crystal & symmetry & case & functional & lowest direct HSE06+G0W0 bandgap with SOC [eV] & E$_g$^dir − E$_g$ (HSE06+G0W0, with SOC) [eV] \\
\hline
orthorhombic SrCsI$_3$ & Cmcm & start: HSE06 & G₀W₀@HSE06 (with r2SCAN's spin-orbit coupling added) & 6.14 & 0.00 \\